C15 Fe2Lu by DFT (r2SCAN) → cell volume V 375.4 Å³, number of atoms in the cell 24, volume per atom 15.64 Å³
SrAlGeH in P3m1 by DFT (PBEsol) → unit cell volume 74.90 Å³, number of formula units Z 1
trigonal Hg4SSeTe2 in P3m1 by DFT (PBE) → conventional cell volume (8 atoms) 262.8 Å³
RbTlS in P3m1 by DFT (r2SCAN) → unit cell volume 103.6 Å³, number of atoms in the cell 3
trigonal SnK2STe2 in P3m1 by SG4 → unit cell volume (6 atoms) 188.9 Å³
tetragonal ZnMg3Te4 in P-4m2 by DFT (LDA) → volume of the conventional unit cell 248.7 Å³, number of formula units Z 1
monoclinic NbBi3La12O28 in C2/m by r2SCANh → volume of the conventional unit cell 1380 Å³, number of formula units Z 2
monoclinic Sn2Ge2Se3Te3 in Cm by PET-OMat-S (machine-learned potential) → volume of the conventional unit cell 559.7 Å³, number of atoms in the cell 20
Mo3Ru in P2/m by PET-OMat-S (machine-learned potential) → unit cell volume (4 atoms) 61.30 Å³
tetragonal AlCuIrNb in P42/mmc by DFT (PBEsol) → volume of the conventional unit cell 116.0 Å³, number of atoms in the cell 8, volume per atom 14.50 Å³
trigonal MoWSe3Te in P-3m1 by rev-vdW-DF2 → unit cell volume (12 atoms) 260.6 Å³, volume per atom 21.72 Å³
tetragonal InAlSb2 in P-4m2 by DFT (r2SCAN) → cell volume 128.6 Å³, number of formula units Z 1, volume per atom 32.16 Å³